Simulation summary

Mg7Si2O8(OH)6 in P6_3
functional: r²SCAN
distance to the next valence band: 0.00 eV

MgTiIr2 in Fm-3m
functional: r²SCAN
distance to the next valence band: 0.00 eV

Cd2PtBr8 in C2/m
functional: r2SCAN+rVV10
distance to the next valence band: 0.00 eV

ScAs3S6 in P2_1/m
functional: r2SCAN+rVV10
distance to the next valence band: 0.47 eV

LaY3Al4O12 in R32
functional: r²SCAN
distance to the next valence band: 0.13 eV

BaPb2O2S in P2_1/m
functional: r2SCAN+rVV10
distance to the next valence band: 0.26 eV

C6H10O in P2_12_12_1
functional: r2SCAN+rVV10
distance to the next valence band: 0.00 eV

KLuCr2O8 in P-3m1
functional: r²SCAN
distance to the next valence band: 0.04 eV

alumina in Pm
functional: r²SCAN
distance to the next valence band: 0.16 eV

La3ZnGaSe7 in P6_3
functional: r2SCAN+rVV10
distance to the next valence band: 0.07 eV

TlSbO3 in P-31c
functional: r2SCAN+rVV10
distance to the next valence band: 0.56 eV

KNaReH9 in Pnma
functional: r²SCAN
distance to the next valence band: 0.00 eV

palmierite-type strontium orthovanadate
functional: r²SCAN
distance to the next valence band: 0.00 eV

Ca2SbBr in C2/c
functional: r2SCAN+rVV10
distance to the next valence band: 0.26 eV

chalcopyrite zinc tin phosphide in I-42d
functional: r²SCAN
distance to the next valence band: 0.00 eV

LiZnP in F-43m
functional: r²SCAN
distance to the next valence band: 0.00 eV